Calculated properties

AuF₆I [Fm-3m, cubic] | DFT (PBEsol) | bulk modulus: 38 GPa
HfV3O9 [Ama2] | r2SCAN+U | bulk modulus: 24 GPa
HfN₂Sr [P6₃/mmc, hexagonal] | DFT (r2SCAN) | bulk modulus: 166 GPa
Fe₇Mn₆ [R-3m, rhombohedral] | DFT (r2SCAN) | bulk modulus: 117 GPa
La₃N₆TaZr₂ [C2/m, monoclinic] | DFT (r2SCAN) | bulk modulus: 198 GPa
SrCo3O4 [Cmmm] | DFT (PBEsol) | bulk modulus: 93 GPa
ordered Hg₀.₂₅Zn₀.₇₅Se₀.₇₅Te₀.₂₅ [Pmm2, orthorhombic] | PET-OMAD-S (machine-learned potential) | bulk modulus: 56 GPa
rhombohedral antimony | RPBE, Reuss's bound, as under hydrostatic pressure | bulk modulus: 20 GPa [observed: bulk modulus 38.3 GPa (298 K, isothermal)]
IrNi₄RuSi₆ [Pmm2, orthorhombic] | SevenNet-l3i5 (machine-learned potential) | bulk modulus: 200 GPa
Cu₃Hf₃Ni₂ [P-62m, hexagonal] | DFT (r2SCAN) | bulk modulus: 147 GPa
C22H26CdN8O6 [P-1] | r2SCAN+rVV10 | bulk modulus: 18 GPa
La2RuPt [P4/mmm] | DFT (r2SCAN) | bulk modulus: 96 GPa
C₁₃H₂₄OS₂ [P2₁, monoclinic] | r2SCAN+rVV10 | bulk modulus: 12 GPa
Co₂PdPt [P4/mmm, tetragonal] | DFT (PBEsol) | bulk modulus: 232 GPa
O₈Si₃Ti [Pmmm, orthorhombic] | PET-OMAD-S (machine-learned potential) | bulk modulus: 268 GPa
AlBa₃P₃ [Cmce, orthorhombic] | r2SCAN+rVV10 | bulk modulus: 45 GPa